Crystal & Symmetry & Method & Result \\
\hline
cadmium tin diphosphide chalcopyrite & - & PET-OMAD-S (machine-learned potential) & unit cell volume 400.8 Å³; number of formula units Z 4; volume per atom 25.05 Å³ \\
Hf2Ti3N4 & P-3m1 & r²SCAN & unit cell volume (9 atoms) 103.1 Å³ \\
rhombohedral PbYbS2 & R-3m & r²SCAN & unit cell volume (hexagonal axes, Z = 3) 293.4 Å³ \\
rhombohedral Hg4CdSeTe4 & R3m & r²SCAN & unit cell volume (hexagonal axes, 30 atoms) 1028 Å³ \\
tetragonal HfZrN2O & I4mm & PBEsol & unit cell volume (10 atoms) 173.7 Å³; volume per atom 17.37 Å³ \\
trigonal RuCoPt2Al6 & P3m1 & PBEsol & unit cell volume (10 atoms) 150.8 Å³ \\
NASICON-type Na4Zr2Si3O12 & - & r²SCAN & unit cell volume (hexagonal axes, 126 atoms) 1620 Å³ \\
tetragonal Cs2NaLiSe2 & P-4m2 & TM & unit cell volume 183.3 Å³; number of formula units Z 1 \\